First-principles data

BLYP run on MgAg₂GeSe₄ (No. 40) (remark: doubtful: it includes the strain energy of another functional's geometry) finished: energy difference ΔE with respect to the I4̄ ordered configuration = 11.10 meV per atom